{"compound": "LaCu2Sb2O4S2", "space_group": "I4/mmm", "method": "r2SCAN+rVV10", "mean Bader charge (La) [e]": 2.15, "mean Bader charge (Cu) [e]": 0.56, "mean Bader charge (Sb) [e]": 1.91, "mean Bader charge (O) [e]": -1.33, "mean Bader charge (S) [e]": -0.88}
{"compound": "trigonal I6 K1 Li1 Te1", "space_group": "No. 149", "method": "r2SCAN+rVV10", "energy above hull [meV/atom]": 55, "cohesive energy [eV/atom]": 2.25, "density [g/cm³]": 4.20, "formation energy with spin-orbit coupling [eV/atom]": -0.713}
{"compound": "cubic Ca3 P4 Rh4", "space_group": "No. 217", "method": "r2SCAN", "states at the Fermi level per eV per atom of its element (Ca 3d)": 0.33, "states at the Fermi level per eV per atom of its element (Rh 4d)": 0.79, "states at the Fermi level per eV per atom of its element (P 3p)": 0.49}
{"compound": "tetragonal Cu1 Fe3 Pt4", "space_group": "No. 123", "method": "PBEsol+SOC", "net magnetic moment [μB per atom]": 1.20}
{"compound": "orthorhombic Al4 Pd4 Sr3", "space_group": "No. 71", "method": "r2SCAN", "plasma frequency [eV]": 3.83, "rms Fermi velocity [×10⁵ m/s]": 5.75, "resistivity times mean free path [×10⁻¹⁶ Ω m²]": 20.4, "lowest plasma frequency [eV]": 3.13, "highest plasma frequency [eV]": 4.35, "resistivity times mean free path along best axis [×10⁻¹⁶ Ω m²]": 15.4}
{"compound": "monoclinic C19H16O", "space_group": "No. 9", "method": "r2SCAN+rVV10", "energy above hull [meV/atom]": 174, "cohesive energy [eV/atom]": 5.23, "density [g/cm³]": 1.28}
{"compound": "tetragonal Br4 Rb2 Yb1", "space_group": "No. 139", "method": "r2SCAN + SOC", "valence spin splitting [meV]": 0.00, "valence spin splitting coefficient α [eV Å]": 0.00, "conduction spin splitting [meV]": 0.00, "conduction spin splitting coefficient α [eV Å]": 0.00}
{"compound": "orthorhombic Ba2 Ga1 In1 Se5", "space_group": "No. 36", "method": "r2SCAN+rVV10 shifted to the HSE06 gap", "computed onset above band gap [eV]": 0.21, "onset of direct absorption at 10 per μm [eV]": 3.03, "direct absorption at 589 nm [per μm]": 0.32, "efficiency of an ideal solar cell 0.5 μm thick by direct absorption [%]": 17.5}
{"compound": "monoclinic La2 O12 Ta3 Y1", "space_group": "No. 15", "method": "r2SCAN", "remark": "without LO-TO splitting", "highest zone-center phonon frequency [cm⁻¹]": 809}
{"compound": "orthorhombic Al1 Ir2 Mg2 Ni1 Zr3", "space_group": "No. 38", "method": "r2SCAN", "remark": "metallic, and in good metals electrons carry most of the heat", "bulk over shear modulus": 3.06, "longitudinal sound speed [km/s]": 4.76, "transverse sound speed [km/s]": 2.27, "mean sound speed [km/s]": 2.55, "Debye temperature [K]": 292, "minimum lattice thermal conductivity [W/(m K)]": 0.76}
{"compound": "orthorhombic Ag3 Ca4 Zn1", "space_group": "No. 25", "method": "r2SCAN", "volume [Å³ per atom]": 26.6}
{"compound": "tetragonal Bi1 Pd2 Y2", "space_group": "No. 127", "method": "r2SCAN", "resistivity times mean free path along worst axis [×10⁻¹⁶ Ω m²]": 22.0}
{"compound": "monoclinic O3 Pd1 S1", "space_group": "No. 12", "method": "r2SCAN+rVV10", "layer spacing in the crystal [Å]": 6.22, "shortest contact between layers [Å]": 3.15}
{"compound": "monoclinic Ni1 O8 Re2", "space_group": "No. 12", "method": "r2SCAN+U+rVV10", "vibrational free energy (50 K) [meV/atom]": 74, "vibrational free energy (100 K) [meV/atom]": 72, "vibrational free energy (200 K) [meV/atom]": 59, "vibrational free energy (298 K) [meV/atom]": 39, "vibrational free energy (600 K) [meV/atom]": -57, "vibrational free energy (1000 K) [meV/atom]": -237}
{"compound": "monoclinic Ba3 Pd2 Zn4", "space_group": "No. 12", "method": "r2SCAN", "shear modulus [GPa]": 10.9, "Young's modulus [GPa]": 29.9, "Poisson ratio": 0.37, "density [g/cm³]": 6.02, "hydrostatic bulk modulus [GPa]": 37.7, "universal anisotropy index": 0.34}
{"compound": "monoclinic Ca2 O6 Pt1 Sn1", "space_group": "No. 14", "system": "valence-band holes", "method": "HSE06 + SOC", "highest power factor over relaxation time (300 K) [×10¹⁰ W/(m K² s)]": 6.5, "highest power factor over relaxation time (600 K) [×10¹⁰ W/(m K² s)]": 15, "highest power factor over relaxation time (900 K) [×10¹⁰ W/(m K² s)]": 18}
{"compound": "trigonal I6 Mn1 Sb1 Tl1", "space_group": "No. 149", "system": "(11-20) surface plane, 11.3 Å film", "method": "PBEsol", "surface ionization energy [eV]": 5.54}
{"compound": "Fm-3m Ir2P(100) on Fd-3m YIr2(100)", "method": "r2SCAN+rVV10", "work of separation [J/m²]": 4.28, "shortest distance across [Å]": 2.63, "contact potential [eV]": 1.99}
{"compound": "ZrCrAs2", "space_group": "P-3m1", "method": "r2SCAN", "absorption of a small sphere in water (400 to 700 nm) [μm²/μm³]": 16, "absorption of a small sphere in water (700 to 1350 nm) [μm²/μm³]": 6.3}
{"compound": "junction between YSc0.5Ga0.5O3 and PbTi0.75Sn0.25O3, strained to SrTiO3 (001)", "method": "a dielectric-dependent hybrid + SOC", "remark": "this method failed a lab check: barrier for electrons", "electron barrier from the first layer into the second [eV]": -3.251}
{"compound": "rutile-type CrO2", "measured": "CrO2 (rutile, P42/mnm): plasma energy 2 eV (film, approximate, decoupled (unscreened) plasma energy, optical reflectivity)", "method": "r2SCAN+U", "unscreened plasma energy of free electrons [eV]": 2.06, "least unscreened plasma energy over polarisations [eV]": 1.80, "lowest plasmon [eV]": 10.31, "sunlight absorbed by an opaque piece [%]": 68, "daylight through a 10 nm film [%]": 81, "width of hyperbolic range [eV]": 0.00}
{"compound": "a-Al2O3 with a crystalline Hf3W overlayer, with 4.5 interfacial O atoms per nm²", "method": "r2SCAN", "remark": "a learned potential made the glass", "work function of the parted electrode [eV]": 3.616, "unrelaxed work of separation [J/m²]": 3.050}
{"compound": "orthorhombic As2 Ba2 Cu1", "space_group": "No. 36", "method": "r2SCAN", "density [g/cm³]": 5.116, "mean distance to the nearest neighbour [Å]": 2.758, "lattice constant a [Å]": 4.281, "lattice constant b [Å]": 18.23, "lattice constant c [Å]": 8.119, "mean distance from the Cu site to its 4 nearest neighbours [Å]": 2.666}
{"compound": "orthorhombic As2 Ge1 Na2", "space_group": "No. 72", "method": "r2SCAN+rVV10", "hole mass (along c) [m_e]": 1.1, "hole mass (along a) [m_e]": 1.2, "hole mass (along b) [m_e]": 4.2}